DFT results

According to r2SCAN+rVV10 with HSE06 band edges, Cmc21 Si2N2O(100) on P42/mnm Bi2MgO6(101) has an E<sub>v</sub>(film) - E<sub>v</sub>(substrate) of 0.23 eV and an E<sub>c</sub>(film) - E<sub>c</sub>(substrate) of 5.81 eV.
According to DFT-LDA, a neutral O vacancy (4-fold site) in FeBiO4 [Cmmm] (24-atom cell, from the pure elements) (remark: doubtful: it includes the strain energy of another functional's geometry) has a formation enthalpy of 0.7 eV.
According to r2SCAN shifted to the HSE06 gap, triclinic Cs<sub>4</sub>GeO<sub>4</sub> [P-1, No. 2] has an optical absorption edge at 1 μm⁻¹ (direct transitions only) of 4.24 eV, a calculated onset energy in excess of the band gap E<sub>g</sub> of 0.51 eV, an optical absorption edge at 10 μm⁻¹ (direct transitions only) of 5.51 eV, an absorption coefficient at 589 nm from direct transitions of 0.00 per μm and a photovoltaic efficiency limit of a 0.5 μm film from direct optical transitions of 0.0 %.
At the r2SCAN meta-GGA level, cubic K<sub>2</sub>HfF<sub>6</sub> (potassium hafnium fluoride) [Fm-3m, No. 225] (remark: has imaginary modes) shows an ε<sub>∞</sub> of 1.98, an optical index n of 1.41, a birefringence magnitude of 0.000, a reflectance in the transparent region below the gap of 0.028, an electronic polarisability of 9.01 Å³ per formula unit and a highest polar longitudinal optical phonon frequency of 562 1/cm. Measurements on K2HfF6 (C2/c) find a refractive index of 1.461 (at 589 nm, middle principal value).
At the r2SCAN+D3(BJ) level, iodine substituting for tellurium (I<sub>Te</sub>) in trigonal WMoSe<sub>3</sub>Te [P-3m1, No. 164] (1-in-8 replacement) shows a substitutional energy of 1.1 eV.
According to HSE06 + spin-orbit coupling, electrons as charge carriers in orthorhombic inverse perovskite Ca<sub>3</sub>GeO [Pnma, No. 62] has a Seebeck coefficient α for a doping density of 1e+18/cm³ at 600 K of -468 μV/K, a Seebeck coefficient α for a doping density of 1e+19/cm³ at 600 K of -276 μV/K and a Seebeck coefficient α for a doping density of 1e+20/cm³ at 600 K of -116 μV/K.
At the r2SCAN meta-GGA level, rhombohedral La-Ni-Zn-Al compound LaNiZnAl [R3m, No. 160] shows an Im ε<sub>inter</sub> at ħω = 0.5 eV of 67, an Im ε<sub>inter</sub> at ħω = 0.75 eV of 53, an Im ε<sub>inter</sub> at ħω = 1 eV of 42, an Im ε<sub>inter</sub> at ħω = 1.25 eV of 26, an Im ε<sub>inter</sub> at ħω = 1.5 eV of 21 and an Im ε<sub>inter</sub> at ħω = 2 eV of 14.
According to r2SCAN+U+rVV10, triclinic C<sub>8</sub>H<sub>18</sub>N<sub>2</sub>O<sub>12</sub>Se<sub>2</sub>V<sub>2</sub> [P-1, No. 2] has an average spin moment per V atom including induced moments of 1 μB.